Simulation summary

We ran r²SCAN+D3(BJ)-ATM on InLi2RbBr4Cl2 (P-1) and found that its V/N is 30.4 Å^3/atom.
When Sc2InAlN4 (C2/m) is calculated with PET-MAD-S 1.6 (machine-learned potential), the bulk modulus B is 209 GPa.
When F-43m NiMnSb(110) on F-43m GaSb(110) is calculated with r²SCAN+rVV10, the shortest interfacial contact distance is 2.51 Å and the interfacial dipole is 0.15 eV.
When thallium metal (Fm-3m) is calculated with r²SCAN, the real part of the relative permittivity at 633 nm is -18 and the imaginary relative permittivity (2nk) at 633 nm is 13.
We ran r²SCAN on InPdSr (Pnma) and found that its calculated E_gap is 0.00 eV.
We ran HSE on CuNi2Sc3 (P-3m1) (-2.4% biaxial strain in the (0001) plane) and found that its V/N is 15.9 Å^3/atom.
We ran r²SCAN0 on Nb at the Zn position in zinc metasilicate (Ibam) (12.5% Nb) (remark: doubtful: differences from other cells or methods may come from unequal k-meshes, smearings or other settings) and found that its highest spin magnetic moment among all atomic sites is 1.515 μB.
When the AlAu2Ca(11-20) surface (R-3m) (8.9 Å film) is calculated with r²SCAN+D3(BJ)-ATM (remark: doubtful), the DOS near EF (about ±0.2 eV) is 0.583 states/eV per atom.